First-principles data

tetragonal AuRbS2 [P4/mbm, #127] by BEEF-vdW => volume of the conventional unit cell 228.3 Å³, number of formula units Z 2, volume per atom 28.54 Å³
MgO [Pm-3n] by MACE-MPA-0 (machine-learned potential) => cell volume V (12 atoms) 178.6 Å³
ZnScMo3O8 [Cc] by r²SCAN+U => conventional cell volume 630.8 Å³, number of atoms in the cell 52, volume per atom 12.13 Å³
Ti3W2C4N [Pmma] by r2SCAN => unit cell volume 401.2 Å³, number of atoms in the cell 40, volume per atom 10.03 Å³
hexagonal VTa2N3 [P-62c, #190] by PET-OMat-S (machine-learned potential) => unit cell volume (12 atoms) 130.3 Å³
tetragonal GeSb2Se4 [I-4m2, #119] by PET-OMat-S (machine-learned potential) => volume of the unit cell (14 atoms) 375.2 Å³, volume per atom 26.80 Å³
hexagonal Zn4V2Hf [P-6m2, #187] by r2SCAN => cell volume V 107.9 Å³, number of atoms in the cell 7
In5AlAs3PSb2 [Pm] by r2SCAN => volume of the conventional unit cell 350.8 Å³, number of atoms in the cell 12
orthorhombic Pt3Nb2 [Immm, #71] by mBEEF => unit cell volume (10 atoms) 155.2 Å³, volume per atom 15.52 Å³
tetragonal Al2YLaO6 [P4/mmm, #123] by SevenNet-0 (machine-learned potential) => cell volume V 106.8 Å³, number of formula units Z 1
monoclinic Si4GeC3 [Cm, #8] by PBEsol => volume of the unit cell (Z = 2) 203.3 Å³, volume per atom 12.71 Å³
orthorhombic cadmium orthosilicate [Fddd, #70] by HSE06 => unit cell volume (56 atoms) 705.7 Å³